r2SCAN run on Rb2SrPuO4 (space group No. 10) finished: energy above hull = 0.0 meV/atom, cohesive energy = 4.86 eV/atom, density = 6.34 g/cm³, formation energy with spin-orbit coupling = -2.634 eV/atom
r2SCAN+rVV10 run on Ba2In5As5 (space group No. 62) finished: energy above hull = 0.0 meV/atom, cohesive energy = 3.49 eV/atom, density = 5.98 g/cm³
r2SCAN run on Tl2CdNp3O12 (space group C2/m) finished: energy above hull = 88 meV/atom, cohesive energy = 5.18 eV/atom, density = 7.04 g/cm³, formation energy with spin-orbit coupling = -2.298 eV/atom
r2SCAN+U run on MnFe3O5 (space group Cmcm) finished: energy above hull = 52 meV/atom, density = 5.45 g/cm³
r2SCAN run on CaAg2F8 (space group No. 15) finished: energy above hull = 55 meV/atom, cohesive energy = 3.34 eV/atom, density = 3.83 g/cm³
r2SCAN run on MgGeWO6 (space group No. 163) finished: energy above hull = 127 meV/atom, cohesive energy = 5.65 eV/atom, density = 6.47 g/cm³, formation energy with spin-orbit coupling = -2.243 eV/atom
r2SCAN+rVV10 run on RbGaSbH (space group No. 156) finished: energy above hull = 0.0 meV/atom, cohesive energy = 2.67 eV/atom, density = 4.49 g/cm³, formation energy with spin-orbit coupling = -0.426 eV/atom
r2SCAN+U+rVV10 run on TlCuMn2Cl8 (space group No. 147) finished: energy above hull = 110 meV/atom, density = 3.83 g/cm³, formation energy with spin-orbit coupling = -1.120 eV/atom